DFT results

## K₂Np₂PuSe₆ (C2/m)
r2SCAN+rVV10 results
volume of the unit cell: 704.9 Å³
number of formula units Z: 2

## wurtzite cadmium telluride
DFT-r2SCAN results
volume of the unit cell: 141.2 Å³
number of formula units Z: 2

## Ba2CuTe3 (P-1)
DFT-r2SCAN results
volume of the unit cell: 2696 Å³
number of atoms in the cell: 72

## Cd3HgS4 (P3m1)
DFT-PBEsol results
volume of the unit cell (8 atoms): 199.9 Å³
volume per atom: 24.99 Å³

## Co₂Hf₃Ge₄ (C2/m)
PET-OMat-S (machine-learned potential) results
volume of the unit cell (18 atoms): 292.6 Å³

## SrLaAg₂As₂ (P3̄m1)
DFT-r2SCAN results
volume of the unit cell (6 atoms): 147.0 Å³
volume per atom: 24.50 Å³

## Hf₂Au (I4/mmm)
DFT-PBEsol results
volume of the unit cell (Z = 2): 119.0 Å³

## BaInP (P3m1)
DFT-PBEsol results
volume of the unit cell: 90.42 Å³
number of formula units Z: 1

## PrCu₄Al₈ (I4/mmm)
DFT-r2SCAN results
volume of the unit cell: 398.3 Å³
number of formula units Z: 2
volume per atom: 15.32 Å³

## Cu₃AuZn₆ (P2₁/m)
DFT-r2SCAN results
volume of the unit cell: 269.0 Å³
number of atoms in the cell: 20

## GaAl₃AsSb₃ (P3m1)
r2SCAN+SOC results
volume of the unit cell (8 atoms): 222.4 Å³
volume per atom: 27.80 Å³

## Ag₄WTe₄ (P1̄)
r2SCAN+rVV10 results
volume of the unit cell (72 atoms): 1719 Å³
volume per atom: 23.88 Å³

## Ru7Co (Fm-3m)
DFT-HSE06 results
volume of the unit cell (Z = 4): 412.7 Å³

## full-Heusler Fe₂MnSi
PET-OMat (a learned potential that was trained on PBE), at its own relaxed structure and not DFT's results
volume of the unit cell (Z = 4): 173.6 Å³

## Nb₆TiPt (Pm3̄)
DFT-HSE06 results
volume of the unit cell (Z = 1): 139.4 Å³
volume per atom: 17.43 Å³

## HfTi₂Ru (P4/mmm)
DFT-PBEsol results
volume of the unit cell (4 atoms): 65.66 Å³

## TiWGe (P6̄2m)
DFT-PBEsol results
volume of the unit cell: 138.9 Å³
number of atoms in the cell: 9
volume per atom: 15.44 Å³

## Pb₂SeTe (R3̄m)
DFT-PBE results
volume of the unit cell (hexagonal axes): 391.4 Å³
number of formula units Z: 3
volume per atom: 32.61 Å³

## Ga₃Al (P4/mmm)
DFT-PBEsol results
volume of the unit cell: 69.58 Å³
number of formula units Z: 1
volume per atom: 17.40 Å³

## Hf₃ZrRe₈ (P3m1)
DFT-r2SCAN results
volume of the unit cell: 205.4 Å³
number of formula units Z: 1

## AgCuAl₃ (P3m1)
DFT-r2SCAN results
volume of the unit cell: 80.25 Å³
number of formula units Z: 1

## CsUSbO₆ (Imma)
DFT-r2SCAN results
volume of the unit cell: 624.2 Å³
number of formula units Z: 4

## C₁₂H₆N₂O₂S (P2₁/c)
rVV10 results
volume of the unit cell: 983.5 Å³
number of atoms in the cell: 92

## Ta₃₆AuSi₁₇C₁₈ (P6̄m2)
DFT-r2SCAN results
volume of the unit cell (Z = 1): 990.0 Å³

## AlIn₂Ga₅As₈ (Cm)
DFT (LDA) results
volume of the unit cell: 752.2 Å³
number of formula units Z: 2
volume per atom: 23.51 Å³

## Mn₂PtIn (F4̄3m)
DFT-PBEsol results
volume of the unit cell (16 atoms): 245.1 Å³

## SrCa₂Sc₄O₉ (R32)
DFT-r2SCAN results
volume of the unit cell (hexagonal axes, Z = 3): 636.5 Å³

## GeBrF (Pnma)
rev-vdW-DF2 results
volume of the unit cell (Z = 4): 296.5 Å³
volume per atom: 24.71 Å³

## Mg₄La₄BiP₃O₂ (Amm2)
DFT-PBEsol results
volume of the unit cell: 564.8 Å³
number of formula units Z: 2

## Pt₂HfSi (P2₁/m)
PET-OMat-S (machine-learned potential) results
remark: doubtful: it relaxed to a cell whose proportions differ from the given one's by over 8%
volume of the unit cell: 139.1 Å³
number of atoms in the cell: 8

## SbFeNAs (R3m)
PBE+D3(BJ) results
remark: doubtful
volume of the unit cell (hexagonal axes): 180.5 Å³
number of atoms in the cell: 12

## Ga₄SbAs₃ (P4̄3m)
r2SCAN+rVV10 results
volume of the unit cell: 191.5 Å³
number of formula units Z: 1
volume per atom: 23.94 Å³